First-principles data

r2SCAN+U+rVV10 run on Rb2CaMnBr6 (R-3) finished: electron mass (in the ab plane) = 4.4 m_e